Computed values

At the r2SCAN meta-GGA level, orthorhombic CaPtSb (space group Pnma) shows a flat-surface absorptance averaged over the solar spectrum of 53 %, a plasmonic FOM (−Re ε/Im ε) at 633 nm of 0.00, a spectral reflectance at 633 nm of 35 % and a daylight transmittance at a film thickness of 10 nm of 38 %.